Computed values

skutterudite EuFe4Sb12
functional: DFT (r2SCAN)
E_hull: 40 meV/atom
cohesive energy (E_coh): 3.13 eV/atom
DOS at EF: 0.33 per eV per atom
band-structure Sommerfeld coefficient γ_band: 13.3 mJ/(mol K²)
calculated density: 7.83 g cm⁻³
formation enthalpy with spin-orbit coupling: -0.106 eV/atom

NiZn3 [I4/mmm]
functional: DFT (r2SCAN)
E_hull: 38 meV/atom
cohesive energy (E_coh): 2.43 eV/atom
DOS at EF: 0.34 per eV per atom
band-structure Sommerfeld coefficient γ_band: 3.20 mJ/(mol K²)
calculated density: 8.43 g cm⁻³

Ca2 Ga1 P3 Pd7 [I-4m2]
functional: DFT (r2SCAN)
E_hull: 0.0 meV/atom
cohesive energy (E_coh): 4.39 eV/atom
DOS at EF: 0.41 per eV per atom
band-structure Sommerfeld coefficient γ_band: 12.7 mJ/(mol K²)
calculated density: 7.52 g cm⁻³

B4 Mo2 Nb1 W1 [Amm2]
functional: DFT (r2SCAN)
E_hull: 6 meV/atom
cohesive energy (E_coh): 6.88 eV/atom
DOS at EF: 0.37 per eV per atom
band-structure Sommerfeld coefficient γ_band: 7.04 mJ/(mol K²)
calculated density: 10.06 g cm⁻³
formation enthalpy with spin-orbit coupling: -0.566 eV/atom

Al2 C1 Mo3 [P4132]
functional: DFT (r2SCAN)
E_hull: 61 meV/atom
cohesive energy (E_coh): 5.48 eV/atom
DOS at EF: 0.61 per eV per atom
band-structure Sommerfeld coefficient γ_band: 8.64 mJ/(mol K²)
calculated density: 7.30 g cm⁻³
experiment: Sommerfeld coefficient = 18 mJ/(mol K²) (β-Mn type, polycrystal, specific heat)

Be17 W2 [R-3m]
functional: DFT (r2SCAN)
E_hull: 26 meV/atom
cohesive energy (E_coh): 4.34 eV/atom
DOS at EF: 0.27 per eV per atom
band-structure Sommerfeld coefficient γ_band: 12.2 mJ/(mol K²)
calculated density: 5.38 g cm⁻³
formation enthalpy with spin-orbit coupling: -0.099 eV/atom

Pt1 V2 [Fmmm]
functional: DFT (r2SCAN)
E_hull: 169 meV/atom
cohesive energy (E_coh): 5.39 eV/atom
DOS at EF: 1.03 per eV per atom
band-structure Sommerfeld coefficient γ_band: 7.29 mJ/(mol K²)
calculated density: 11.69 g cm⁻³
formation enthalpy with spin-orbit coupling: -0.382 eV/atom

Co1 Ni1 Pd1 S4 [Imma]
functional: DFT (r2SCAN)
E_hull: 33 meV/atom
cohesive energy (E_coh): 4.08 eV/atom
DOS at EF: 0.37 per eV per atom
band-structure Sommerfeld coefficient γ_band: 6.09 mJ/(mol K²)
calculated density: 5.33 g cm⁻³

Ca3 Pt4 Sr2 [P21/c]
functional: DFT (r2SCAN)
E_hull: 0.0 meV/atom
cohesive energy (E_coh): 4.55 eV/atom
DOS at EF: 0.36 per eV per atom
band-structure Sommerfeld coefficient γ_band: 7.65 mJ/(mol K²)
calculated density: 7.94 g cm⁻³
formation enthalpy with spin-orbit coupling: -0.873 eV/atom

Mg5 Sb1 Sc6 [Cmmm]
functional: DFT (r2SCAN)
E_hull: 44 meV/atom
cohesive energy (E_coh): 3.15 eV/atom
DOS at EF: 0.77 per eV per atom
band-structure Sommerfeld coefficient γ_band: 21.7 mJ/(mol K²)
calculated density: 3.11 g cm⁻³
formation enthalpy with spin-orbit coupling: -0.208 eV/atom

Al2 Ge4 Y3 [P-1]
functional: DFT (r2SCAN)
E_hull: 97 meV/atom
cohesive energy (E_coh): 4.53 eV/atom
DOS at EF: 0.39 per eV per atom
band-structure Sommerfeld coefficient γ_band: 8.28 mJ/(mol K²)
calculated density: 5.43 g cm⁻³

Fe1 Ru2 Ta1 [P4/mmm]
functional: DFT (r2SCAN)
E_hull: 26 meV/atom
cohesive energy (E_coh): 6.59 eV/atom
DOS at EF: 0.29 per eV per atom
band-structure Sommerfeld coefficient γ_band: 2.76 mJ/(mol K²)
calculated density: 12.51 g cm⁻³
formation enthalpy with spin-orbit coupling: -0.291 eV/atom

Ni1 Sc1 Zn1 Zr1 [F-43m]
functional: DFT (r2SCAN)
E_hull: 108 meV/atom
cohesive energy (E_coh): 4.28 eV/atom
DOS at EF: 0.84 per eV per atom
band-structure Sommerfeld coefficient γ_band: 7.92 mJ/(mol K²)
calculated density: 6.28 g cm⁻³

As1 Sb1 Ti1 Zr1 [P-6m2]
functional: DFT (r2SCAN)
E_hull: 7 meV/atom
cohesive energy (E_coh): 4.93 eV/atom
DOS at EF: 0.36 per eV per atom
band-structure Sommerfeld coefficient γ_band: 3.40 mJ/(mol K²)
calculated density: 6.72 g cm⁻³
formation enthalpy with spin-orbit coupling: -0.988 eV/atom

Cu1 Mo1 Ni14 [P4/mmm]
functional: DFT (r2SCAN)
E_hull: 47 meV/atom
cohesive energy (E_coh): 4.63 eV/atom
DOS at EF: 1.10 per eV per atom
band-structure Sommerfeld coefficient γ_band: 41.4 mJ/(mol K²)
calculated density: 9.39 g cm⁻³

Mn1 N1 Zr3 [Cmcm]
functional: DFT (r2SCAN)
E_hull: 30 meV/atom
cohesive energy (E_coh): 5.87 eV/atom
DOS at EF: 0.69 per eV per atom
band-structure Sommerfeld coefficient γ_band: 8.20 mJ/(mol K²)
calculated density: 6.58 g cm⁻³